Computed values

Calculations on Ta$_3$MoCo$_3$Al intermetallic (P-6m2, #187) with DFT (PBEsol) yield a unit cell volume of 114.5 Å³, a number of formula units Z of 1 and a volume per atom of 14.31 Å³.
Calculations on ZnHgGeTe$_4$ (I-4, #82) with r²SCAN+rVV10 yield a volume of the conventional unit cell (Z = 2) of 436.5 Å³.
Calculations on Al2PAs (Cm) with GFN1-xTB (tight binding) yield a volume of the conventional unit cell of 515.2 Å³ and a number of formula units Z of 6.
Calculations on NaScSn intermetallic (Pnma, #62) with DFT (PBE) yield a conventional cell volume (Z = 4) of 334.7 Å³.
With DFT (PBEsol), we obtain for PbSi5N8 (Pm) a volume of the unit cell (Z = 1) of 159.6 Å³ and a volume per atom of 11.40 Å³.
Calculations on CuIn2Ga8 (P4/mmm) with r2SCAN meta-GGA yield a unit cell volume of 213.3 Å³ and a number of formula units Z of 1.
Calculations on ScLuAl2O6 (P21/c) with PET-MAD-S 1.6 (machine-learned potential) yield a unit cell volume of 220.3 Å³ and a number of formula units Z of 2.
Calculations on ordered W$_{0.75}$Mo$_{0.25}$B$_2$ (P3m1, #156) with DFT (PBE) yield a conventional cell volume (12 atoms) of 110.6 Å³.
With r2SCAN meta-GGA, we obtain for V$_8$Mn$_5$Al$_3$ intermetallic (R3m, #160) a unit-cell volume (hexagonal axes) of 661.9 Å³ and a number of atoms in the cell of 48.
Calculations on WTa$_2$SeS$_5$ (Cm, #8) with r²SCAN+D4 yield a unit cell volume (Z = 2) of 353.3 Å³.
With N12, we obtain for lithium barium ruthenium oxide (LiBa$_2$RuO$_6$) (Fm-3m, #225) a cell volume (40 atoms) of 511.4 Å³.
Calculations on SrAu intermetallic (R-3m, #166) with DFT (PBEsol) yield a unit-cell volume (hexagonal axes, Z = 6) of 415.7 Å³.
Calculations on cubic BiLi$_3$ (Fm-3m, #225) with r²SCAN+rVV10 yield a cell volume of 297.3 Å³ and a number of atoms in the cell of 16.
Calculations on rubidium hydride (RbH) (P6$_3$/mmc, #194) with DFT (PBEsol) yield a unit cell volume (Z = 2) of 102.1 Å³.
With r2SCAN meta-GGA, we obtain for titanium copper silicide (TiCu$_3$Si$_3$) (Pmn2$_1$, #31) a volume of the unit cell of 188.2 Å³ and a number of atoms in the cell of 14.
Calculations on L12-ordered PtFe$_3$ with r²SCANh yield a conventional cell volume (4 atoms) of 53.08 Å³ and a volume per atom of 13.27 Å³.
Calculations on C$_{12}$H$_4$F$_4$At$_2$O$_2$ (P-1, #2) with r²SCAN+D3(BJ) yield a cell volume V (24 atoms) of 338.8 Å³ and a volume per atom of 14.12 Å³.
Calculations on K2AgTeI (R-3m) with r²SCAN+rVV10 yield a cell volume V (hexagonal axes) of 1071 Å³ and a number of atoms in the cell of 30.
With r²SCAN+rVV10, we obtain for cesium rubidium magnesium chloride (Cs$_3$Rb$_3$MgCl$_8$) (R-3m, #166) a unit-cell volume (hexagonal axes) of 1708 Å³ and a number of atoms in the cell of 45.
Calculations on gadolinium aluminum oxide (Gd$_3$AlO) (Pm-3m, #221) with r2SCAN meta-GGA yield a unit cell volume (5 atoms) of 109.3 Å³ and a volume per atom of 21.86 Å³.
With DFT (PBEsol), we obtain for barium germanide (BaGe$_2$) (P-3m1, #164) a unit cell volume of 80.72 Å³ and a number of atoms in the cell of 3.
With r2SCAN meta-GGA, we obtain for barium neodymium manganese oxide (BaNdMn$_2$O$_5$) (P4/mmm, #123) a unit cell volume (Z = 1) of 120.1 Å³.
With r2SCAN meta-GGA, we obtain for barium nickel phosphide (BaNiP) (Cmce, #64) a unit cell volume of 539.5 Å³ and a number of atoms in the cell of 24.
With DFT (PBEsol), we obtain for AgCuIn2S4 (Ama2) a volume of the conventional unit cell of 710.3 Å³ and a number of formula units Z of 4.